| crystal | space group | theory | result |
|---|---|---|---|
| Pd2HfIn | Fm-3m | DFT (PBE) | volume of the conventional unit cell 286.9 Å³; number of formula units Z 4 |
| NiAu2 | I4/mmm | SCAN | volume of the conventional unit cell (Z = 2) 88.53 Å³ |
| Sr2Pd | P-62m, no. 189 | r2SCAN meta-GGA | volume of the conventional unit cell (9 atoms) 292.1 Å³ |
| YCdGa | P6_3mc, no. 186 | r2SCAN meta-GGA | volume of the conventional unit cell 134.3 Å³; number of formula units Z 2; volume per atom 22.38 Å³ |
| SrCaPtCu | F-43m | HSE06 hybrid DFT | volume of the conventional unit cell (Z = 4) 384.5 Å³ |
| TaMoMnGe | F-43m | PET-OMat-S (machine-learned potential) | volume of the conventional unit cell (16 atoms) 239.5 Å³ |
| In3OTe | Pm-3m, no. 221 | r²SCAN+rVV10 | volume of the conventional unit cell 118.4 Å³; number of atoms in the cell 5 |
| BaCaTi2O6 | I4mm, no. 107 | r2SCAN meta-GGA | volume of the conventional unit cell (20 atoms) 249.4 Å³ |
| TiPtZnAl | F-43m, no. 216 | r2SCAN meta-GGA | volume of the conventional unit cell (16 atoms) 238.4 Å³ |
| AlGaSbBi | I212121 | r²SCAN+SOC | volume of the conventional unit cell 490.6 Å³; number of atoms in the cell 16 |
| CsBaSi2NH6F22 | P1 | r2SCAN meta-GGA | volume of the conventional unit cell 914.8 Å³; number of formula units Z 2 |
| CaAu2 | P6/mmm, no. 191 | LAK | volume of the conventional unit cell (3 atoms) 72.39 Å³; volume per atom 24.13 Å³ |
| AlB2-type hafnium diboride | - | DFT (PBE) | volume of the conventional unit cell 29.92 Å³; number of atoms in the cell 3 |
| TiZrSn2Sb2 | P4mm, no. 99 | DFT (PBEsol) | volume of the conventional unit cell 133.6 Å³; number of atoms in the cell 6 |
| ZnTe | F-43m | DFT-LDA | volume of the conventional unit cell (8 atoms) 216.9 Å³ |
| LuPt | P6_3/mmc, no. 194 | DFT (PBE) | volume of the conventional unit cell (4 atoms) 90.84 Å³ |
| Ta5WLi4 | Cmmm, no. 65 | r2SCAN meta-GGA | volume of the conventional unit cell (20 atoms) 345.6 Å³; volume per atom 17.28 Å³ |
| ScMgAuGa | F-43m, no. 216 | r2SCAN meta-GGA | volume of the conventional unit cell 291.7 Å³; number of atoms in the cell 16 |
| ScTiAg4Al2 | P4/mmm, no. 123 | optB88-vdW | volume of the conventional unit cell (Z = 1) 137.9 Å³ |
| B2 PtAl | - | DFT (PBEsol) | volume of the conventional unit cell (Z = 1) 28.76 Å³; volume per atom 14.38 Å³ |
| Sn7Ge4Si | P3m1, no. 156 | HSE06 hybrid DFT | volume of the conventional unit cell 355.5 Å³; number of formula units Z 1 |
| BaI4 | P-1, no. 2 | r²SCAN+rVV10 | volume of the conventional unit cell (Z = 2) 432.4 Å³; volume per atom 43.24 Å³ |
| rock-salt SrSe | Fm-3m | PET-OMat-S (machine-learned potential) | volume of the conventional unit cell (Z = 4) 250.6 Å³ |
| Ta5V | P2/m, no. 10 | HISS | volume of the conventional unit cell 104.4 Å³; number of atoms in the cell 6 |